Formula & Symmetry & System & Theory & Cleavage energy [meV/Å²] & Tensile surface stress averaged over directions [N/m] \\
\hline
AsTeSe & C2/m & (20-1) slab, top layer Se, then Te & r²SCAN+rVV10 & 22.9 & 0.2 \\
trigonal iron thiogallate & - & (0001) slab, top layer S, then Ga & r²SCAN+rVV10 & 16.9 & 0.1 \\